GGA-PBEsol predicts that tetragonal K2TiBr4Cl2 (I4/mmm, #139) has a unit cell volume of 517.1 Å³, a number of atoms in the cell of 18 and a volume per atom of 28.73 Å³.
r²SCAN gives Sr2AcOsO6 (P21/c) a volume of the conventional unit cell (Z = 2) of 306.2 Å³ and a volume per atom of 15.31 Å³.
r²SCAN gives ScCo2BSi (I4mm) a cell volume V of 116.0 Å³ and a number of formula units Z of 2.
GGA-PBEsol predicts that rhombohedral CaTa4C5 (R-3m, #166) has a cell volume V (hexagonal axes, 30 atoms) of 350.7 Å³.
PBE+D3(BJ) predicts that trigonal VSnS4 (P-3m1, #164) has a volume of the unit cell of 117.7 Å³ and a number of atoms in the cell of 6.
MS-PBEl predicts that tetragonal BaAuGa2Si (I4mm, #107) has a conventional cell volume of 219.3 Å³, a number of formula units Z of 2 and a volume per atom of 21.93 Å³.
r²SCAN gives tetragonal ZrGeSb (P4/nmm, #129) a unit cell volume of 127.1 Å³, a number of atoms in the cell of 6 and a volume per atom of 21.18 Å³.
GGA-PBEsol gives rock-salt PbTe (remark: doubtful) a cell volume of 265.7 Å³ and a number of formula units Z of 4.
SevenNet-l3i5 (machine-learned potential) gives tetragonal ScSi2VO8 (I-4m2, #119) a unit cell volume (24 atoms) of 248.0 Å³.
GGA-PBE gives NaCl-type HfC a unit cell volume of 100.4 Å³, a number of formula units Z of 4 and a volume per atom of 12.54 Å³.
GGA-PBEsol predicts that orthorhombic ScAlGa (Cmcm, #63) has a cell volume V (Z = 4) of 213.8 Å³.
optB88-vdW gives trigonal TiSn3S6Te2 (P3m1, #156) a unit cell volume of 301.1 Å³ and a number of formula units Z of 1.
r²SCAN predicts that HfTiAs (I4/mmm) has a unit cell volume of 206.9 Å³ and a number of atoms in the cell of 12.
GGA-PBEsol gives VW3C4 (P63mc) a conventional cell volume of 159.0 Å³ and a number of atoms in the cell of 16.
r²SCAN predicts that tetragonal AgBGeSe4 (I-4, #82) has a cell volume V (Z = 2) of 327.4 Å³.
PBE+D3 predicts that trigonal InGaSbAs (P3m1, #156) has a cell volume of 118.6 Å³ and a number of formula units Z of 1.
PET-OMat-S (machine-learned potential) gives tetragonal MgMnPd4Au2N2 (I4/mmm, #139) (remark: not the ground state) a unit cell volume of 283.7 Å³ and a number of formula units Z of 2.
MACE-MPA-0 (machine-learned potential) gives orthorhombic Hf2Ti2N3 (Imm2, #44) a unit-cell volume (14 atoms) of 170.8 Å³.
r2SCAN+U predicts that rhombohedral KNi2AlO6 (R-3, #148) has a cell volume (hexagonal axes) of 388.5 Å³ and a number of atoms in the cell of 30.
r²SCAN gives monoclinic ZrWMo2N4 (P2/m, #10) a conventional cell volume of 84.44 Å³, a number of formula units Z of 1 and a volume per atom of 10.55 Å³.
GGA-PBE predicts that triclinic SnGeSi2O8 (P1, #1) has a volume of the unit cell of 209.1 Å³ and a number of formula units Z of 1.
r²SCAN predicts that tetragonal AgGa14Al (P4/mmm, #123) has a unit cell volume (16 atoms) of 281.4 Å³.
r2SCAN+rVV10 predicts that rhombohedral KSb(PO4)2 (R-3, #148) has a unit cell volume (hexagonal axes, 36 atoms) of 479.9 Å³ and a volume per atom of 13.33 Å³.
HSE gives wurtzite ZnO (P63mc) a volume of the conventional unit cell of 47.76 Å³ and a number of formula units Z of 2.
HSE gives tetragonal TiV5W2 (I4/mmm, #139) a cell volume of 226.2 Å³ and a number of atoms in the cell of 16.
PET-OMat-S (machine-learned potential) gives Ni4RhAl5 (P4/mmm) a conventional cell volume (Z = 1) of 123.5 Å³ and a volume per atom of 12.35 Å³.
r²SCAN predicts that trigonal Pd3AgCu2Au2In4 (P3m1, #156) has a cell volume V (Z = 1) of 203.7 Å³.
SevenNet-l3i5 (machine-learned potential) predicts that cubic Cr4GaSe8 (F-43m, #216) has a conventional cell volume of 1135 Å³ and a number of formula units Z of 4.
r2SCAN-L predicts that HfRh2Zn (Pmmm) has a unit cell volume (4 atoms) of 61.71 Å³.
r²SCAN gives tetragonal Ti3RhPt2 (P4/mmm, #123) a volume of the conventional unit cell (6 atoms) of 91.02 Å³.
r²SCAN gives BaSrCa2O2S2 (P3m1) a unit cell volume of 197.1 Å³ and a number of formula units Z of 1.
PBE0 predicts that Na2CaP4O12 (P4/nbm) has a unit cell volume (38 atoms) of 467.0 Å³.